Calculations on tetragonal Ba2O6SnTa in P4/mmm with SevenNet-l3i5 (machine-learned potential) yield a volume of the conventional unit cell (10 atoms) of 147.5 Å³.
Calculations on cubic CaF6Hf with PBEsol yield a unit cell volume (32 atoms) of 612.1 Å³.
Calculations on trigonal NiS4Ta2 in P-3m1 with r²SCAN+rVV10 (remark: doubtful) yield a unit cell volume (7 atoms) of 115.8 Å³.
Calculations on YZr2Sn in Cmcm with r²SCAN+rVV10 yield a conventional cell volume (16 atoms) of 407.2 Å³ and a volume per atom of 25.45 Å³.
With optB86b-vdW, we obtain for cubic BaTiO3 in Pm-3m a unit cell volume of 63.65 Å³, a number of formula units Z of 1 and a volume per atom of 12.73 Å³.
Calculations on rhombohedral Fr4HgSb2 in R-3m with r²SCAN+rVV10 yield a volume of the unit cell (hexagonal axes, Z = 3) of 1163 Å³.
With LDA, we obtain for tetragonal HfO6SnSr2 in P4/mmm a unit cell volume (Z = 1) of 132.4 Å³ and a volume per atom of 13.24 Å³.
Calculations on orthorhombic AlAsGaP in I212121 with PBEsol yield a unit-cell volume (16 atoms) of 344.0 Å³ and a volume per atom of 21.50 Å³.
Calculations on orthorhombic B2FeHfNi2 in Cmmm with r2SCAN yield a volume of the conventional unit cell (12 atoms) of 123.4 Å³.
Calculations on Cu2ZrS3 in C2/m with PET-OMAD-S+D3(BJ) (machine-learned potential) yield a conventional cell volume of 408.1 Å³ and a number of formula units Z of 4.
With r²SCAN+U, we obtain for monoclinic B4Mn3O12Tl in C2 a volume of the unit cell of 400.8 Å³ and a number of atoms in the cell of 40.
Calculations on trigonal Ge4Sb2Sn3Te10Zn11 in P3m1 with r²SCAN+rVV10 yield a unit cell volume (Z = 1) of 848.4 Å³.
Calculations on tetragonal Cr2Nb3 in I4/mmm with SevenNet-l3i5 (machine-learned potential) yield a volume of the conventional unit cell of 157.0 Å³ and a number of atoms in the cell of 10.
Calculations on tetragonal AsCaCuN in P4/nmm with LDA yield a cell volume V of 119.5 Å³ and a number of formula units Z of 2.
Calculations on monoclinic As2GaIn3P2 in Cm with MACE-MPA-0 (machine-learned potential) yield a unit cell volume of 424.9 Å³ and a number of formula units Z of 2.
Calculations on CaF2-type cobalt disilicide with LDA yield a cell volume V (12 atoms) of 147.7 Å³ and a volume per atom of 12.31 Å³.
With PBE, we obtain for Zn3Cd in I4/mmm a unit-cell volume of 138.5 Å³, a number of formula units Z of 2 and a volume per atom of 17.32 Å³.
Calculations on tetragonal Co3La2MnSi4 in P-4m2 with PBE yield a cell volume V (10 atoms) of 162.9 Å³.
With PBEsol, we obtain for trigonal Hf2Ni9Sn in P-3m1 a cell volume V (Z = 1) of 149.2 Å³.
Calculations on hexagonal As2BTi6 in P-62m with r2SCAN yield a cell volume (Z = 1) of 133.0 Å³.
Calculations on tetragonal CdMg3Se4 in P-4m2 with LDA yield a volume of the unit cell of 210.5 Å³, a number of atoms in the cell of 8 and a volume per atom of 26.31 Å³.
With PET-OMat-S (machine-learned potential), we obtain for tetragonal B2C2Ce in P4/mbm a conventional cell volume of 108.4 Å³ and a number of atoms in the cell of 10.
With LDA, we obtain for orthorhombic Al3InP3Sb in Pmm2 a unit cell volume of 184.5 Å³ and a number of formula units Z of 1.
Calculations on orthorhombic magnesium orthostannate in Pbam with MACE-MPA-0 (machine-learned potential) yield a unit cell volume (14 atoms) of 161.6 Å³.